{"formula": "rutile-type ZrO2", "sg": "P4_2/mnm", "xc": "r²SCAN+rVV10", "unit cell volume (6 atoms) [Å³]": 76.68}
{"formula": "ZrHfO4", "sg": "R-3m", "xc": "r2SCAN meta-GGA", "volume of the unit cell (hexagonal axes, 18 atoms) [Å³]": 194.6}